Computed values

Sr$_3$MgGa intermetallic (space group Cmcm, No. 63); r²SCAN; ε$_2$^inter(0.5 eV) 80; ε$_2$^inter(0.75 eV) 48; ε$_2$^inter(1 eV) 27; ε$_2$^inter(1.25 eV) 21; ε$_2$^inter(1.5 eV) 17; ε$_2$^inter(2 eV) 7.8
YZr$_4$Rh$_5$ intermetallic (space group P4/mmm, No. 123); r²SCAN; ε$_2$^inter(0.5 eV) 109; ε$_2$^inter(0.75 eV) 44; ε$_2$^inter(1 eV) 25; ε$_2$^inter(1.25 eV) 19; ε$_2$^inter(1.5 eV) 15; ε$_2$^inter(2 eV) 12
FeCoNi6 (space group P4/mmm); r²SCAN; ε$_2$^inter(0.5 eV) 37; ε$_2$^inter(0.75 eV) 37; ε$_2$^inter(1 eV) 39; ε$_2$^inter(1.25 eV) 29; ε$_2$^inter(1.5 eV) 35; ε$_2$^inter(2 eV) 27
Ti$_4$NbIn$_3$ intermetallic (space group I4/mmm, No. 139); r²SCAN; ε$_2$^inter(3 eV) 15; ε$_2$^inter(5 eV) 11
Ti$_3$Rh$_2$Zn intermetallic (space group P4/mmm, No. 123); r²SCAN; ε$_2$^inter(3 eV) 15; ε$_2$^inter(5 eV) 11
BaNi$_3$Al$_2$ intermetallic (space group P6/mmm, No. 191); r²SCAN; ε$_2$^inter(0.5 eV) 52; ε$_2$^inter(0.75 eV) 52; ε$_2$^inter(1 eV) 46; ε$_2$^inter(1.25 eV) 25; ε$_2$^inter(1.5 eV) 21; ε$_2$^inter(2 eV) 8.5
barium cobalt aluminum silicide (BaCoAl$_4$Si$_2$) (space group P4/mmm, No. 123); r²SCAN; ε$_2$^inter(3 eV) 17; ε$_2$^inter(5 eV) 10
Sc$_3$ZrNi$_4$ intermetallic (space group R$\bar{3}$m, No. 166); r²SCAN; ε$_2$^inter(3 eV) 13; ε$_2$^inter(5 eV) 11